* Ir2Pt [Immm, #71]: SG4 density of states N(E) averaged over approximately E_F ± 0.2 eV 1.208 states/eV per atom, mean Fermi velocity ⟨v_F⟩ 4.706 10⁵ m/s, direction-averaged ω_p 8.254 eV, product of resistivity and electron mean free path, averaged over directions 4.337 10⁻¹⁶ Ω m²
* MnCuAu2 [Fm-3m]: r2SCAN V/N 15 A^3/atom
* MgHgTe2 [P-4m2, #115], +0.5% biaxial strain in the (001) plane: B3LYP+SOC frequency of the lowest Γ-point optical mode (negative values denote imaginary frequencies) 36.88 1/cm
* SrNH [Pnma], Ba on Sr's site, in the growth that favours it most: r²SCAN with HSE06 band edges ΔE_f(q = +1) with the Fermi energy at the VBM 0.19 eV, ΔE_f(q = 0) with the Fermi energy at the VBM 0.41 eV
* CsLiCaCl4 [P2_1/m, #11]: r²SCAN+rVV10 energy separation between the two highest valence bands 0.18 eV
* Na3SmBr6 [R-3, #148], native samarium interstitial (Sm_i): HSE06 (remark: 4f levels left out) (3+/2+) charge transition level above the VBM 3.02 eV, (3+/2+) charge transition level below the CBM 2.57 eV, (2+/+) charge transition level above the VBM 3.81 eV, (2+/+) charge transition level below the CBM 1.78 eV, (+/0) charge transition level above the VBM 4.46 eV, (+/0) charge transition level below the CBM 1.13 eV
* La3InTe6 [Cmc2_1, #36]: r²SCAN+rVV10 hull distance 40 meV atom⁻¹, cohesive energy E_c 4.52 eV per atom, density ρ 5.88 g/cc, ΔH_f (incl. SOC) -1.479 eV per atom
* PbSnMgTe3 [C2/c, #15], C2 order with 71% unlike pairs: M11 (remark: doubtful: a label or description may not fit the structure that was computed) theoretical bandgap 4.7 eV
* silicon calcium zirconium oxide glass (Ca/(Si+Ca+Zr) = 0.33, Zr/(Si+Ca+Zr) = 0.09): r²SCAN+rVV10 (remark: a learned potential made the glass; this method failed its lab check; its conductivities tend to be low) k_AF (T = 600 K) 0.933 W/(m·K)
* low carnegieite (NaAlSiO4), sodium vacancy (V_Na), site 4a at 0.02 0.05 0, in the growth that favours it most: r²SCAN with HSE06 band edges (remark: further charges may be stable) formation energy for E_F in the middle of the band gap 0.65 eV
* CsMgP [P4/nmm, #129]: B3LYP theoretical bandgap 2.5 eV
* MnCoNi2 [P4/mmm, #123]: r2SCAN average Bader volume of Mn 10.3 Å3, average Bader volume of Co 11.4 Å3, average Bader volume of Ni 12.0 Å3
* rhombohedral LaAlO3 [R-3c], Al vacancy: HSE06 (remark: the host may rearrange around v_Al(+2); a lower state of v_Al(+2) may be missing; another spin is within 0.1 eV) total magnetisation (charge state +2) 3 Bohr magnetons
* Al3NO3 glass, interstitial hydrogen atom (H_i), mean over sites: HSE06 (remark: this method failed its lab check in oxides; a learned potential made the glass; the carrier often lies away from the defect; often metastable) (+/0) charge transition level above the VBM 4.44 eV, (+/0) charge transition level below the CBM 0.13 eV
* Sc2WO5 [Pmm2, #25]: r2SCAN maximum local magnetic moment 0.43 Bohr magnetons, saturation magnetization 0.00 T, abs((N_↑ − N_↓)/(N_↑ + N_↓)) at E_F 0.00 %, FM stabilisation energy against the most favourable competing order -146 meV per magnetic atom
* crystalline MoTiN2 gate electrode on ZrO2: r2SCAN (remark: a learned potential made the glass; this method failed its lab check) Φ_m,eff 3.836 eV